r2SCAN gives AgPd2Sn (P4mm, #99) (remark: doubtful) an average electron speed at the Fermi level of 6.121 10⁵ m/s.

PBEsol predicts that BaYAu2 (P4/mmm) has an average electron speed at the Fermi level of 4.736 10⁵ m/s, a Voigt–Reuss–Hill shear modulus of 23.69 GPa, an isotropic Young's modulus in the Voigt–Reuss–Hill (VRH) scheme of 62.66 GPa, an elastic constant C11 of 88.33 GPa, an elastic constant C12 of 44.13 GPa and an elastic constant C13 of 41.08 GPa.

rev-vdW-DF2 predicts that ZrSiC2 (Pmm2) (remark: doubtful) has an average electron speed at the Fermi level of 5.709 10⁵ m/s.

TM gives AgInSeTe (R3m) (remark: doubtful) an average electron speed at the Fermi level of 3.363 10⁵ m/s.

PBEsol+SOC predicts that TaRh (Cmmm, #65) has an average electron speed at the Fermi level of 4.210 10⁵ m/s.

HSE06 predicts that L12 PtPd3 (Pm-3m, #221) (under biaxial strain of -3% in the (001) plane, other dimensions fixed) (remark: doubtful) has an average electron speed at the Fermi level of 3.279 10⁵ m/s.

r2SCAN+rVV10 gives L12 VRh3 (under biaxial strain of +1.6% in the (001) plane, other dimensions fixed) an average electron speed at the Fermi level of 4.929 10⁵ m/s, an E_strain of 13.21 meV/atom and an average in-plane stress (tensile positive) of 9.598 GPa.

rSCAN gives Al2GeSi (Cm) (remark: doubtful) an average electron speed at the Fermi level of 9.207 10⁵ m/s.

rMS-RPBEl gives awaruite (Ni3Fe) (under biaxial strain of +4.5% in the (111) plane, other dimensions fixed) (remark: doubtful) an average electron speed at the Fermi level of 3.396 10⁵ m/s.

optB88-vdW predicts that L12 TiPt3 (Pm-3m, #221) ([001] axis strained uniaxially by +0.5%) has an average electron speed at the Fermi level of 2.192 10⁵ m/s, an E_strain of 0.219 meV/atom and a uniaxial normal stress (compression negative) of 1.036 GPa.

WC predicts that Mg2ZnNi (P4/mmm) (remark: doubtful) has an average electron speed at the Fermi level of 7.684 10⁵ m/s.

PBEsol predicts that MgCa (Pm-3m, #221) (remark: doubtful) has an average electron speed at the Fermi level of 5.308 10⁵ m/s and a Poisson's ratio νH in the Hill approximation of 0.256.

PBEsol predicts that AuSn2 (Fm-3m) (remark: doubtful) has an average electron speed at the Fermi level of 9.556 10⁵ m/s.

OFR2 predicts that AgInSe2 (P3m1, #156) (remark: doubtful) has an average electron speed at the Fermi level of 2.576 10⁵ m/s.

r2SCAN gives α-Ta2C (P-3m1, #164) (-0.8% (11-20) biaxial strain) (remark: doubtful) an average electron speed at the Fermi level of 4.623 10⁵ m/s.